Ga2TeSe2 [Cc, monoclinic]
functional: r2SCAN+rVV10 shifted to the HSE06 gap
refractive index at 589 nm in a direction 23° from the a axis: 3.17
refractive index n along [010] at λ = 589 nm: 3.25
n(589 nm) at 53° from c: 3.42

C9H7CrNO3 [P-1, triclinic]
functional: r2SCAN+rVV10 shifted to the HSE06 gap
refractive index (589 nm, nearly ⊥ ab plane): 1.92
refractive index at 589 nm in a direction 14° from the b axis: 2.00
refractive index at 589 nm in a direction 34° from the a axis: 2.10